Simulation summary

compound & space group & case & method & remark & result \\
\hline
CrRuO4 & I41md & - & r²SCAN+U & - & bulk modulus 223 GPa \\
Ca$_{2}$MgZn & No. 63 & - & r2SCAN & - & plasma frequency 4.12 eV; rms Fermi velocity 4.95 ×10⁵ m/s; resistivity times mean free path 15.8 ×10⁻¹⁶ Ω m²; lowest plasma frequency 3.14 eV; highest plasma frequency 4.76 eV; resistivity times mean free path along best axis 12.7 ×10⁻¹⁶ Ω m² \\
La$_{3}$NbO$_{4}$Se$_{2}$F$_{2}$ & No. 62 & - & r2SCAN & has imaginary modes & electronic permittivity 5.36; refractive index 2.32; birefringence 0.101; reflectance below the gap 0.157; electronic polarisability 29.2 Å³ per formula unit; highest polar longitudinal frequency 841 cm-1 \\
Cs$_{2}$GaH$_{5}$ & No. 107 & - & r2SCAN & - & electron density of states mass 1.1 m_e; effective density of conduction states at 300 K 2.7e+19 per cm³; distance to the next conduction band 1.03 eV; hole mass 1.7 m_e; hole density of states mass 1.5 m_e; effective density of valence states at 300 K 4.8e+19 per cm³ \\
ZnSnSiO$_{5}$ & No. 2 & - & r²SCAN+rVV10 & - & formation energy -2.25 eV per atom \\
SrMgSi & No. 62 & hole carriers & r²SCAN+SOC & The undoped crystal's own electrons and holes change the coefficient by 10 μV/K or more up to 10¹⁸ per cm³ at 300 K, up to 10¹⁹ at 600 K and up to 10²⁰ at 900 K, and the second set's often at heavier doping and lower temperature too. Those values, of which some even have their sign reversed, hang on the gap, and on giving electrons and holes the same relaxation time. r2SCAN usually makes a gap too narrow. HSE06 gives these bands a gap of 0.35 eV & highest power factor over relaxation time (with a coefficient of at least 100 microvolt per K, 300 K) 7.0 ×10¹⁰ W/(m K² s) \\
Mo3RuCN & Imm2 & - & MACE-MPA-0 (machine-learned potential) & - & bulk modulus 231 GPa \\
Sr$_{2}$IrZn$_{2}$ & No. 12 & - & r2SCAN & - & volume 25.5 Å³ per atom \\
Tl$_{3}$BiCl$_{6}$ & No. 84 & (001) surface plane, outermost layer 2 Cl, subsurface Tl$_{3}$BiCl$_{2}$ & r²SCAN+rVV10 & - & surface energy 0.22 J/m² \\
Mg$_{4}$ZnSe$_{5}$ & No. 160 & hole carriers & r²SCAN+SOC & - & highest power factor over relaxation time (with a coefficient of at least 100 microvolt per K, 300 K) 2.4 ×10¹⁰ W/(m K² s); highest power factor over relaxation time (with a coefficient of at least 100 microvolt per K, 600 K) 8.4 ×10¹⁰ W/(m K² s) \\
CoUS$_{3}$ & No. 62 & - & r2SCAN & - & states at Fermi level with spin-orbit coupling 0.33 per eV per atom \\
C18H16N2O2 & P-1 & - & r²SCAN+rVV10 & - & mean Bader basin volume (C) 10.7 Å³; mean Bader basin volume (H) 5.8 Å³; mean Bader basin volume (O) 15.8 Å³; mean Bader basin volume (N) 14.2 Å³ \\
KHf$_{3}$O$_{2}$ & No. 71 & - & r²SCAN+D3(BJ) & doubtful: it includes the strain energy of another functional's geometry & formation energy -1.31 eV per atom \\
EuCoOS & No. 186 & - & r2SCAN & - & states at the Fermi level per eV per atom of its element (Eu 5d) 0.036; states at the Fermi level per eV per atom of its element (Eu 4f) 1.23; states at the Fermi level per eV per atom of its element (Co 3d) 0.13; states at the Fermi level per eV per atom of its element (O 2p) 0.029; states at the Fermi level per eV per atom of its element (S 3p) 0.017 \\
Ba2H3Br & P-3m1 & - & r2SCAN & - & energy above hull 0.0 meV/atom; cohesive energy 3.23 eV/atom; density 4.53 g/cm³ \\
CaCu$_{2}$S$_{2}$ & No. 164 & - & r2SCAN & - & distance to the next valence band 0.00 eV \\